- MoGaO3 (P21/m): HSE12s (remark: not the ground state) total magnetic moment per formula unit 3.0 μB
- Ga5As4P (P63/mmc): r2SCAN+rVV10 total magnetic moment per formula unit 0.00 μB
- SnSb4Te7 (P-3m1): optB86b-vdW total magnetic moment per formula unit 0.00 μB
- TiMo3B8 (P21/m): r2SCAN total magnetic moment per formula unit 0.00 μB